Within r²SCAN, Cd4TeS3 (space group #160) is found to have a magnetic moment per formula unit of 0.00 μB.